First-principles data

According to HSE06 hybrid DFT, Cs2UBr5F (#8) has a max. abs. magnetic moment per U atom (within atomic spheres) of 1.60 μB.
According to HSE06 hybrid DFT, In3UI2Br6 (#12) has a max. abs. magnetic moment per U atom (within atomic spheres) of 2.73 μB.
According to HSE06 hybrid DFT, AgBe2Cl6 (silver beryllium chloride) (#15) has a max. abs. magnetic moment per Ag atom (within atomic spheres) of 0.40 μB and a max. abs. magnetic moment per Cl atom (within atomic spheres) of 0.14 μB.
At the HSE06 hybrid DFT level, RbAgFe2Br8 (P-3) shows a max. abs. magnetic moment per Fe atom (within atomic spheres) of 3.91 μB and a max. abs. magnetic moment per Br atom (within atomic spheres) of 0.14 μB.
According to HSE06 hybrid DFT, Cu2(HF)2(HF2)F2 (#15) has a max. abs. magnetic moment per Cu atom (within atomic spheres) of 0.44 μB.
According to HSE06 hybrid DFT, Ba3MgMo2O9 (C2) has a max. abs. magnetic moment per Mo atom (within atomic spheres) of 0.46 μB.
According to HSE06 hybrid DFT, Rb2Na(CO3)2 (#166) has a max. abs. magnetic moment per O atom (within atomic spheres) of 0.11 μB.
At the HSE06 hybrid DFT level, PaVO4F (C2/m) shows a max. abs. magnetic moment per V atom (within atomic spheres) of 0.69 μB.
According to HSE06 hybrid DFT, V2O3F3 (P1) has a max. abs. magnetic moment per V atom (within atomic spheres) of 0.77 μB and a max. abs. magnetic moment per O atom (within atomic spheres) of 0.13 μB.
According to HSE06 hybrid DFT, Au2Cl3 (gold chloride) (#43) has a max. abs. magnetic moment per Au atom (within atomic spheres) of 0.27 μB and a max. abs. magnetic moment per Cl atom (within atomic spheres) of 0.11 μB.
According to HSE06 hybrid DFT, La2Y3Se4 (lanthanum yttrium selenide) (#71) has a max. abs. magnetic moment per Y atom (within atomic spheres) of 0.15 μB and a max. abs. magnetic moment per La atom (within atomic spheres) of 0.14 μB.
According to HSE06 hybrid DFT, CrPaTaO6 (C2/c) has a max. abs. magnetic moment per Cr atom (within atomic spheres) of 3.17 μB.
According to HSE06 hybrid DFT, FeF2 (iron fluoride) (#12) has a max. abs. magnetic moment per Fe atom (within atomic spheres) of 3.45 μB. As measured, FeF2 (P42/mnm) has an ordered moment of 4 μB (for Fe, 23 K).
At the HSE06 hybrid DFT level, Ca2CuO2F2 (#139) shows a max. abs. magnetic moment per Cu atom (within atomic spheres) of 0.65 μB.
According to HSE06 hybrid DFT, MnNpI6 (manganese neptunium iodide) (#162) has a max. abs. magnetic moment per Mn atom (within atomic spheres) of 4.60 μB and a max. abs. magnetic moment per Np atom (within atomic spheres) of 3.17 μB.
According to HSE06 hybrid DFT, PtAu2F8 (platinum gold fluoride) (#14) has a max. abs. magnetic moment per Au atom (within atomic spheres) of 0.55 μB and a max. abs. magnetic moment per F atom (within atomic spheres) of 0.13 μB.
According to HSE06 hybrid DFT, CsBiVCl6 (cesium bismuth vanadium chloride) (#149) has a max. abs. magnetic moment per V atom (within atomic spheres) of 2.51 μB.
At the HSE06 hybrid DFT level, Ag3TeBr2Cl6 (C2/m) shows a max. abs. magnetic moment per Br atom (within atomic spheres) of 0.15 μB and a max. abs. magnetic moment per Ag atom (within atomic spheres) of 0.14 μB.
At the HSE06 hybrid DFT level, Cs3Fe2F9 (cesium iron fluoride) (#194) shows a max. abs. magnetic moment per Fe atom (within atomic spheres) of 4.02 μB and a max. abs. magnetic moment per F atom (within atomic spheres) of 0.13 μB.
At the HSE06 hybrid DFT level, MnInF3 (manganese indium fluoride) (#221) shows a max. abs. magnetic moment per Mn atom (within atomic spheres) of 4.27 μB.
According to HSE06 hybrid DFT, Ba5Mn5O14 (barium manganese oxide) (#40) has a max. abs. magnetic moment per Mn atom (within atomic spheres) of 3.18 μB.
At the HSE06 hybrid DFT level, CoPt2O6 (P-31m) shows a max. abs. magnetic moment per Co atom (within atomic spheres) of 2.80 μB, a max. abs. magnetic moment per O atom (within atomic spheres) of 0.27 μB and a max. abs. magnetic moment per Pt atom (within atomic spheres) of 0.18 μB.
At the HSE06 hybrid DFT level, Li3Al2CrO6 (lithium aluminum chromium oxide) (#12) shows a max. abs. magnetic moment per Cr atom (within atomic spheres) of 2.45 μB.
According to HSE06 hybrid DFT, Mo2O2(PO4)(P2O7) (#2) has a max. abs. magnetic moment per Mo atom (within atomic spheres) of 0.41 μB.